{"compound": "Hg3CdS4", "space_group": "I-42m", "method": "r2SCAN+SOC", "remark": "The undoped crystal's own electrons and holes change the coefficient by 10 μV/K or more up to 10¹⁸ per cm³ at 300 K, up to 10¹⁹ at 600 K and up to 10²⁰ at 900 K, and the second set's often at heavier doping and lower temperature too. Those values, of which some even have their sign reversed, hang on the gap, and on giving electrons and holes the same relaxation time. r2SCAN usually makes a gap too narrow. HSE06 gives these bands a gap of 0.82 eV", "intrinsic σ/τ along the a axis at 300 K [×10¹⁸ per Ω m s]": 0.035, "intrinsic σ/τ along the a axis at 600 K [×10¹⁸ per Ω m s]": 0.50, "intrinsic σ/τ along the a axis at 900 K [×10¹⁸ per Ω m s]": 1.5, "σc/τ (undoped, 300 K) [×10¹⁸ per Ω m s]": 0.034, "σc/τ (undoped, 600 K) [×10¹⁸ per Ω m s]": 0.50, "σc/τ (undoped, 900 K) [×10¹⁸ per Ω m s]": 1.4}
{"compound": "CuInGeSe4", "space_group": "I-4", "method": "HSE06+SOC", "electrical conductivity per relaxation time σ/τ of the undoped material at 900 K [×10¹⁸ per Ω m s]": 0.00017}
{"compound": "Sr2Zn2O2TeSe", "space_group": "P3m1", "method": "HSE06+SOC", "electrical conductivity per relaxation time σ/τ of the undoped material at 900 K [×10¹⁸ per Ω m s]": 0.00016}
{"compound": "SrAg2GeSe2S2", "space_group": "C2", "method": "HSE06+SOC", "largest principal value of the undoped σ/τ tensor at 600 K [×10¹⁸ per Ω m s]": 8.6e-05, "largest principal value of the undoped σ/τ tensor at 900 K [×10¹⁸ per Ω m s]": 0.0055, "σ/τ (no doping, second principal direction, T = 600 K) [×10¹⁸ per Ω m s]": 6.8e-05, "σ/τ (no doping, second principal direction, T = 900 K) [×10¹⁸ per Ω m s]": 0.0044, "undoped electrical conductivity normalised by relaxation time τ (third principal axis, 600 K) [×10¹⁸ per Ω m s]": 3.8e-05, "undoped electrical conductivity normalised by relaxation time τ (third principal axis, 900 K) [×10¹⁸ per Ω m s]": 0.0025}
{"compound": "Ca4AsPO", "space_group": "I4mm", "method": "r2SCAN+SOC", "intrinsic σ/τ along the a axis at 900 K [×10¹⁸ per Ω m s]": 0.00039, "σc/τ (undoped, 900 K) [×10¹⁸ per Ω m s]": 0.00014}
{"compound": "In2GeSe", "space_group": "I-42d", "method": "r2SCAN+SOC", "remark": "The undoped crystal's own electrons and holes change the coefficient by 10 μV/K or more up to 10¹⁸ per cm³ at 300 K, up to 10¹⁹ at 600 K and up to 10²⁰ at 900 K, and the second set's often at heavier doping and lower temperature too. Those values, of which some even have their sign reversed, hang on the gap, and on giving electrons and holes the same relaxation time. r2SCAN usually makes a gap too narrow. HSE06 gives these bands a gap of 0.43 eV", "intrinsic σ/τ along the a axis at 300 K [×10¹⁸ per Ω m s]": 0.070, "intrinsic σ/τ along the a axis at 600 K [×10¹⁸ per Ω m s]": 0.64, "intrinsic σ/τ along the a axis at 900 K [×10¹⁸ per Ω m s]": 1.7, "σc/τ (undoped, 300 K) [×10¹⁸ per Ω m s]": 0.069, "σc/τ (undoped, 600 K) [×10¹⁸ per Ω m s]": 0.63, "σc/τ (undoped, 900 K) [×10¹⁸ per Ω m s]": 1.6}
{"compound": "GaSiTe", "space_group": "R-3m", "method": "HSE06+SOC", "intrinsic σ/τ along the a axis at 600 K [×10¹⁸ per Ω m s]": 0.00014, "intrinsic σ/τ along the a axis at 900 K [×10¹⁸ per Ω m s]": 0.0087, "σc/τ (undoped, 600 K) [×10¹⁸ per Ω m s]": 0.00027, "σc/τ (undoped, 900 K) [×10¹⁸ per Ω m s]": 0.015}
{"compound": "Ge4Te3S", "space_group": "P2/c", "method": "r2SCAN+SOC", "remark": "The undoped crystal's own electrons and holes change the coefficient by 10 μV/K or more up to 10¹⁸ per cm³ at 600 K and up to 10¹⁹ at 900 K, and the second set's often at heavier doping and lower temperature too. Those values hang on the gap, and on giving electrons and holes the same relaxation time. r2SCAN usually makes a gap too narrow. HSE06 gives these bands a gap of 0.65 eV", "largest principal value of the undoped σ/τ tensor at 300 K [×10¹⁸ per Ω m s]": 0.0023, "largest principal value of the undoped σ/τ tensor at 600 K [×10¹⁸ per Ω m s]": 0.38, "largest principal value of the undoped σ/τ tensor at 900 K [×10¹⁸ per Ω m s]": 3.1, "σ/τ (no doping, second principal direction, T = 300 K) [×10¹⁸ per Ω m s]": 0.0018, "σ/τ (no doping, second principal direction, T = 600 K) [×10¹⁸ per Ω m s]": 0.24, "σ/τ (no doping, second principal direction, T = 900 K) [×10¹⁸ per Ω m s]": 1.8}
{"compound": "ZnInAsSe", "space_group": "R3m", "method": "r2SCAN+SOC", "remark": "The undoped crystal's own electrons and holes change the coefficient by 10 μV/K or more up to 10¹⁹ per cm³ at 900 K, and the second set's often at heavier doping and lower temperature too. Those values hang on the gap, and on giving electrons and holes the same relaxation time. r2SCAN usually makes a gap too narrow. HSE06 gives these bands a gap of 0.90 eV", "electrical conductivity per relaxation time σ/τ of the undoped material at 300 K [×10¹⁸ per Ω m s]": 2.1e-05, "electrical conductivity per relaxation time σ/τ of the undoped material at 600 K [×10¹⁸ per Ω m s]": 0.012, "electrical conductivity per relaxation time σ/τ of the undoped material at 900 K [×10¹⁸ per Ω m s]": 0.13}
{"compound": "MgTiN2", "space_group": "Pnma", "method": "r2SCAN+SOC", "remark": "The undoped crystal's own electrons and holes change the coefficient by 10 μV/K or more up to 10¹⁸ per cm³ at 900 K, and the second set's often at heavier doping and lower temperature too. Those values hang on the gap, and on giving electrons and holes the same relaxation time. r2SCAN usually makes a gap too narrow. HSE06 gives these bands a gap of 1.65 eV", "intrinsic σ/τ along the a axis at 600 K [×10¹⁸ per Ω m s]": 0.00031, "intrinsic σ/τ along the a axis at 900 K [×10¹⁸ per Ω m s]": 0.011, "σb/τ (undoped, 600 K) [×10¹⁸ per Ω m s]": 0.0012, "σb/τ (undoped, 900 K) [×10¹⁸ per Ω m s]": 0.044, "σc/τ (undoped, 600 K) [×10¹⁸ per Ω m s]": 0.00029, "σc/τ (undoped, 900 K) [×10¹⁸ per Ω m s]": 0.011}
{"compound": "Hg2CdTe2Se", "space_group": "Cmc21", "method": "r2SCAN+SOC", "remark": "The undoped crystal's own electrons and holes change the coefficient by 10 μV/K or more up to 10¹⁹ per cm³ at 300 K, up to 10²⁰ at 600 K and up to 10²⁰ at 900 K, and the second set's often at heavier doping and lower temperature too. Those values, of which some even have their sign reversed, hang on the gap, and on giving electrons and holes the same relaxation time. r2SCAN can close a real gap. HSE06 gives these bands a gap of 0.25 eV", "σc/τ (undoped, 300 K) [×10¹⁸ per Ω m s]": 0.36, "σc/τ (undoped, 600 K) [×10¹⁸ per Ω m s]": 1.1, "σc/τ (undoped, 900 K) [×10¹⁸ per Ω m s]": 2.2}
{"compound": "Ca3BiSb", "space_group": "Pmmn", "method": "r2SCAN+SOC", "remark": "The undoped crystal's own electrons and holes change the coefficient by 10 μV/K or more up to 10¹⁸ per cm³ at 600 K and up to 10¹⁹ at 900 K, and the second set's often at heavier doping and lower temperature too. Those values hang on the gap, and on giving electrons and holes the same relaxation time. r2SCAN usually makes a gap too narrow", "electrical conductivity per relaxation time σ/τ of the undoped material at 600 K [×10¹⁸ per Ω m s]": 0.0096, "electrical conductivity per relaxation time σ/τ of the undoped material at 900 K [×10¹⁸ per Ω m s]": 0.15}
{"compound": "Cu4SnP10", "space_group": "R3m", "method": "r2SCAN+SOC", "remark": "The undoped crystal's own electrons and holes change the coefficient by 10 μV/K or more up to 10¹⁸ per cm³ at 600 K and up to 10¹⁹ at 900 K, and the second set's often at heavier doping and lower temperature too. Those values, of which some even have their sign reversed, hang on the gap, and on giving electrons and holes the same relaxation time. r2SCAN usually makes a gap too narrow. HSE06 gives these bands a gap of 1.04 eV", "electrical conductivity per relaxation time σ/τ of the undoped material at 300 K [×10¹⁸ per Ω m s]": 9.7e-06, "electrical conductivity per relaxation time σ/τ of the undoped material at 600 K [×10¹⁸ per Ω m s]": 0.015, "electrical conductivity per relaxation time σ/τ of the undoped material at 900 K [×10¹⁸ per Ω m s]": 0.26}
{"compound": "SrSnSeS", "space_group": "Pmm2", "method": "HSE06+SOC", "electrical conductivity per relaxation time σ/τ of the undoped material at 300 K [×10¹⁸ per Ω m s]": 0.00011, "electrical conductivity per relaxation time σ/τ of the undoped material at 600 K [×10¹⁸ per Ω m s]": 0.028, "electrical conductivity per relaxation time σ/τ of the undoped material at 900 K [×10¹⁸ per Ω m s]": 0.24}
{"compound": "orthorhombic antiperovskite Sr3SiO", "method": "r2SCAN+SOC", "remark": "The undoped crystal's own electrons and holes change the coefficient by 10 μV/K or more up to 10¹⁸ per cm³ at 600 K and up to 10¹⁹ at 900 K, and the second set's often at heavier doping and lower temperature too. Those values hang on the gap, and on giving electrons and holes the same relaxation time. r2SCAN usually makes a gap too narrow. HSE06 gives these bands a gap of 0.71 eV", "σc/τ (undoped, 300 K) [×10¹⁸ per Ω m s]": 6e-05, "σc/τ (undoped, 600 K) [×10¹⁸ per Ω m s]": 0.029, "σc/τ (undoped, 900 K) [×10¹⁸ per Ω m s]": 0.30}
{"compound": "SrCa3Sn2", "space_group": "Pmc21", "method": "HSE06+SOC", "σc/τ (undoped, 300 K) [×10¹⁸ per Ω m s]": 3.3e-05, "σc/τ (undoped, 600 K) [×10¹⁸ per Ω m s]": 0.025, "σc/τ (undoped, 900 K) [×10¹⁸ per Ω m s]": 0.30}
{"compound": "Mg2Rh5BeB2", "space_group": "P4/mbm", "method": "r2SCAN+SOC", "remark": "The undoped crystal's own electrons and holes change the coefficient by 10 μV/K or more up to 10²¹ per cm³ at 300 K, up to 10²¹ at 600 K and up to 10²¹ at 900 K, and the second set's often at heavier doping and lower temperature too. Those values hang on the overlap, and on giving electrons and holes the same relaxation time. r2SCAN can close a real gap", "electrical conductivity per relaxation time σ/τ of the undoped material at 300 K [×10¹⁸ per Ω m s]": 460, "electrical conductivity per relaxation time σ/τ of the undoped material at 600 K [×10¹⁸ per Ω m s]": 450, "electrical conductivity per relaxation time σ/τ of the undoped material at 900 K [×10¹⁸ per Ω m s]": 450}
{"compound": "rock-salt ErSb", "space_group": "Fm-3m", "method": "r2SCAN+SOC", "remark": "The undoped crystal's own electrons and holes change the coefficient by 10 μV/K or more up to 10²¹ per cm³ at 300 K, up to 10²¹ at 600 K and up to 10²¹ at 900 K, and the second set's often at heavier doping and lower temperature too. Those values, of which some even have their sign reversed, hang on the overlap, and on giving electrons and holes the same relaxation time. r2SCAN can close a real gap. In the DFT code and without spin-orbit coupling, HSE06 gives these bands no gap", "electrical conductivity per relaxation time σ/τ of the undoped material at 300 K [×10¹⁸ per Ω m s]": 120, "electrical conductivity per relaxation time σ/τ of the undoped material at 600 K [×10¹⁸ per Ω m s]": 120, "electrical conductivity per relaxation time σ/τ of the undoped material at 900 K [×10¹⁸ per Ω m s]": 120}
{"compound": "Nb(S2)(P2S6)", "space_group": "Cmce", "method": "r2SCAN+SOC", "remark": "The undoped crystal's own electrons and holes change the coefficient by 10 μV/K or more up to 10¹⁸ per cm³ at 900 K, and the second set's often at heavier doping and lower temperature too. Those values hang on the gap, and on giving electrons and holes the same relaxation time. r2SCAN usually makes a gap too narrow. HSE06 gives these bands a gap of 2.25 eV; The holes are so heavy that they may hop rather than move in bands, which the calculation assumes", "intrinsic σ/τ along the a axis at 900 K [×10¹⁸ per Ω m s]": 0.00013, "σc/τ (undoped, 900 K) [×10¹⁸ per Ω m s]": 0.00023}
{"compound": "Cu2HgSiTe3S", "space_group": "Cm", "method": "r2SCAN+SOC", "remark": "The undoped crystal's own electrons and holes change the coefficient by 10 μV/K or more up to 10¹⁸ per cm³ at 300 K, up to 10¹⁹ at 600 K and up to 10²⁰ at 900 K, and the second set's often at heavier doping and lower temperature too. Those values, of which some even have their sign reversed, hang on the gap, and on giving electrons and holes the same relaxation time. r2SCAN usually makes a gap too narrow. HSE06 gives these bands a gap of 0.70 eV", "largest principal value of the undoped σ/τ tensor at 300 K [×10¹⁸ per Ω m s]": 0.041, "largest principal value of the undoped σ/τ tensor at 600 K [×10¹⁸ per Ω m s]": 0.61, "largest principal value of the undoped σ/τ tensor at 900 K [×10¹⁸ per Ω m s]": 2.1, "σ/τ (no doping, second principal direction, T = 300 K) [×10¹⁸ per Ω m s]": 0.033, "σ/τ (no doping, second principal direction, T = 600 K) [×10¹⁸ per Ω m s]": 0.49, "σ/τ (no doping, second principal direction, T = 900 K) [×10¹⁸ per Ω m s]": 1.7}
{"compound": "Li4SrP2", "space_group": "R-3m", "method": "HSE06+SOC", "intrinsic σ/τ along the a axis at 900 K [×10¹⁸ per Ω m s]": 0.00046, "σc/τ (undoped, 900 K) [×10¹⁸ per Ω m s]": 0.00045}
{"compound": "LaCoAl4", "space_group": "Pmma", "method": "HSE06+SOC", "electrical conductivity per relaxation time σ/τ of the undoped material at 300 K [×10¹⁸ per Ω m s]": 60, "electrical conductivity per relaxation time σ/τ of the undoped material at 600 K [×10¹⁸ per Ω m s]": 66, "electrical conductivity per relaxation time σ/τ of the undoped material at 900 K [×10¹⁸ per Ω m s]": 73}
{"compound": "HfZnPN", "space_group": "R-3m", "method": "r2SCAN+SOC", "remark": "The undoped crystal's own electrons and holes change the coefficient by 10 μV/K or more up to 10¹⁹ per cm³ at 600 K and up to 10²⁰ at 900 K, and the second set's often at heavier doping and lower temperature too. Those values hang on the gap, and on giving electrons and holes the same relaxation time. r2SCAN usually makes a gap too narrow. HSE06 gives these bands a gap of 0.78 eV", "intrinsic σ/τ along the a axis at 300 K [×10¹⁸ per Ω m s]": 0.0039, "intrinsic σ/τ along the a axis at 600 K [×10¹⁸ per Ω m s]": 0.35, "intrinsic σ/τ along the a axis at 900 K [×10¹⁸ per Ω m s]": 2.0, "σc/τ (undoped, 300 K) [×10¹⁸ per Ω m s]": 0.0013, "σc/τ (undoped, 600 K) [×10¹⁸ per Ω m s]": 0.10, "σc/τ (undoped, 900 K) [×10¹⁸ per Ω m s]": 0.48}
{"compound": "Sr4CaTe5", "space_group": "I4/mmm", "method": "r2SCAN+SOC", "intrinsic σ/τ along the a axis at 900 K [×10¹⁸ per Ω m s]": 0.00011, "σc/τ (undoped, 900 K) [×10¹⁸ per Ω m s]": 9.3e-05}
{"compound": "bulk Janus 3R-molybdenum sulfide selenide", "method": "HSE06+SOC", "electrical conductivity per relaxation time σ/τ of the undoped material at 900 K [×10¹⁸ per Ω m s]": 0.0028}
{"compound": "IrTaO4", "space_group": "I41md", "method": "r2SCAN+SOC", "remark": "The undoped crystal's own electrons and holes change the coefficient by 10 μV/K or more up to 10¹⁸ per cm³ at 900 K, and the second set's often at heavier doping and lower temperature too. Those values hang on the gap, and on giving electrons and holes the same relaxation time. r2SCAN usually makes a gap too narrow. HSE06 gives these bands a gap of 2.34 eV", "intrinsic σ/τ along the a axis at 600 K [×10¹⁸ per Ω m s]": 5.6e-05, "intrinsic σ/τ along the a axis at 900 K [×10¹⁸ per Ω m s]": 0.0054, "σc/τ (undoped, 600 K) [×10¹⁸ per Ω m s]": 8e-05, "σc/τ (undoped, 900 K) [×10¹⁸ per Ω m s]": 0.0074}
{"compound": "Zn2GeSiAs4", "space_group": "I-4", "method": "r2SCAN+SOC", "remark": "The undoped crystal's own electrons and holes change the coefficient by 10 μV/K or more up to 10¹⁸ per cm³ at 900 K, and the second set's often at heavier doping and lower temperature too. Those values hang on the gap, and on giving electrons and holes the same relaxation time. r2SCAN usually makes a gap too narrow. HSE06 gives these bands a gap of 1.34 eV", "electrical conductivity per relaxation time σ/τ of the undoped material at 600 K [×10¹⁸ per Ω m s]": 0.00054, "electrical conductivity per relaxation time σ/τ of the undoped material at 900 K [×10¹⁸ per Ω m s]": 0.023}
{"compound": "InGeTe3", "space_group": "R-3", "method": "r2SCAN+SOC", "remark": "The undoped crystal's own electrons and holes change the coefficient by 10 μV/K or more up to 10¹⁹ per cm³ at 900 K, and the second set's often at heavier doping and lower temperature too. Those values hang on the gap, and on giving electrons and holes the same relaxation time. r2SCAN usually makes a gap too narrow. HSE06 gives these bands a gap of 0.95 eV", "intrinsic σ/τ along the a axis at 600 K [×10¹⁸ per Ω m s]": 0.0077, "intrinsic σ/τ along the a axis at 900 K [×10¹⁸ per Ω m s]": 0.16, "σc/τ (undoped, 600 K) [×10¹⁸ per Ω m s]": 0.0035, "σc/τ (undoped, 900 K) [×10¹⁸ per Ω m s]": 0.085}
{"compound": "Mg3Hf2TiN6", "space_group": "C2/m", "method": "HSE06+SOC", "largest principal value of the undoped σ/τ tensor at 900 K [×10¹⁸ per Ω m s]": 0.00023, "σ/τ (no doping, second principal direction, T = 900 K) [×10¹⁸ per Ω m s]": 0.00021, "undoped electrical conductivity normalised by relaxation time τ (third principal axis, 900 K) [×10¹⁸ per Ω m s]": 0.00016}
{"compound": "Ca2GeSe3", "space_group": "Immm", "method": "r2SCAN+SOC", "electrical conductivity per relaxation time σ/τ of the undoped material at 900 K [×10¹⁸ per Ω m s]": 0.0027}
{"compound": "Sr2C3", "space_group": "Fdd2", "method": "r2SCAN+SOC", "remark": "The undoped crystal's own electrons and holes change the coefficient by 10 μV/K or more up to 10¹⁸ per cm³ at 900 K, and the second set's often at heavier doping and lower temperature too. Those values hang on the gap, and on giving electrons and holes the same relaxation time. r2SCAN usually makes a gap too narrow. HSE06 gives these bands a gap of 1.70 eV", "electrical conductivity per relaxation time σ/τ of the undoped material at 900 K [×10¹⁸ per Ω m s]": 0.0035}
{"compound": "Ge2Sb2Se5", "space_group": "P-3m1", "method": "r2SCAN+SOC", "remark": "The undoped crystal's own electrons and holes change the coefficient by 10 μV/K or more up to 10²⁰ per cm³ at 300 K, up to 10²⁰ at 600 K and up to 10²⁰ at 900 K, and the second set's often at heavier doping and lower temperature too. Those values, of which some even have their sign reversed, hang on the overlap, and on giving electrons and holes the same relaxation time. r2SCAN can close a real gap. HSE06 gives these bands no gap", "electrical conductivity per relaxation time σ/τ of the undoped material at 300 K [×10¹⁸ per Ω m s]": 9.9, "electrical conductivity per relaxation time σ/τ of the undoped material at 600 K [×10¹⁸ per Ω m s]": 15, "electrical conductivity per relaxation time σ/τ of the undoped material at 900 K [×10¹⁸ per Ω m s]": 19}